Calculated properties

- WGe5C6 [C222]: PBEsol volume of the conventional unit cell (24 atoms) 295.6 Å³, volume per atom 12.32 Å³
- delafossite silver aluminum oxide [R$\bar{3}$m, No. 166]: SG4 volume of the conventional unit cell (hexagonal axes, 12 atoms) 131.2 Å³, volume per atom 10.93 Å³
- TaMoN$_{2}$ [P$\bar{6}$m2, No. 187]: vdW-DF-cx volume of the conventional unit cell (4 atoms) 41.52 Å³
- Na$_{15}$AuMo$_{8}$O$_{32}$ [C2/m, No. 12]: r2SCAN volume of the conventional unit cell 1511 Å³, number of atoms in the cell 112, volume per atom 13.49 Å³
- Sr$_{2}$Bi$_{2}$O$_{2}$Te$_{3}$ [C2/m, No. 12]: r²SCAN+rVV10 volume of the conventional unit cell (18 atoms) 502.0 Å³
- W$_{2}$N$_{3}$I$_{3}$ [Pm, No. 6]: rev-vdW-DF2 volume of the conventional unit cell 194.1 Å³, number of atoms in the cell 8, volume per atom 24.26 Å³
- Cs$_{3}$Ce$_{2}$AcSe$_{6}$ [C2/m, No. 12]: r²SCAN+rVV10 volume of the conventional unit cell 864.7 Å³, number of formula units Z 2
- Sr$_{3}$Ca$_{5}$Mn$_{7}$TiO$_{24}$ [Cm, No. 8]: r²SCAN+U volume of the conventional unit cell 856.8 Å³, number of atoms in the cell 80, volume per atom 10.71 Å³